DFT results

platinum silicide Pt₂Si [Fm-3m] by hybrid DFT (HSE06) → cell volume (12 atoms) 182.9 Å³
Sc2ON [P4/mmm] by DFT (r2SCAN) → cell volume (Z = 1) 44.48 Å³
TlDy₂SCl₅ [C2/c] by DFT-PBE → cell volume (Z = 4) 1001 Å³
Fe-Co compound FeCo₃ [P4/mmm] by MEAM (force field) → cell volume (4 atoms) 45.23 Å³
cubic Rb₂SiF₆ [Fm-3m] by DFT-PBE → cell volume 644.6 Å³, number of atoms in the cell 36
potassium tantalum oxide K₃TaO₈ [I-42m] by DFT (LDA) → cell volume 329.4 Å³, number of formula units Z 2
lanthanum gold antimonide LaAuSb₂ [P4/nmm] by DFT-PBEsol → cell volume (Z = 2) 202.3 Å³
GaAlSb2 [Cm] by MACE-MPA-0 (machine-learned potential) → cell volume 191.7 Å³, number of formula units Z 2, volume per atom 23.96 Å³
tungsten chromium cobalt silicide W₄CrCo₆Si [R-3m] by DFT (r2SCAN) → cell volume (hexagonal axes, 36 atoms) 428.4 Å³
Rb2CuBeCl6 [P21/m] by r2SCAN+rVV10 → cell volume 576.4 Å³, number of formula units Z 2
Xe [P6₃/mmc] by HSE06+D3 → cell volume (2 atoms) 144.6 Å³
RuCo3 [Cmmm] by MACE-MPA-0 (machine-learned potential) → cell volume 94.45 Å³, number of atoms in the cell 8
B1 MgS by MACE-MPA-0 (machine-learned potential) → cell volume (8 atoms) 141.8 Å³
Sn2CdS3 [I4/mmm] by hybrid DFT (HSE06) → cell volume (Z = 2) 286.3 Å³
V₂GaC MAX phase by DFT-PBEsol → cell volume (8 atoms) 92.64 Å³, volume per atom 11.58 Å³
calcium cadmium antimonide Ca₂CdSb₂ [Pnma] by DFT-PBEsol → cell volume 569.6 Å³, number of formula units Z 4, volume per atom 28.48 Å³